VCl$_{3}$·6H$_{2}$O (P2$_{1}$/c, monoclinic) / r²SCAN+U+rVV10 / average vanadium spin moment with its induced spin polarisation included 2 μ_B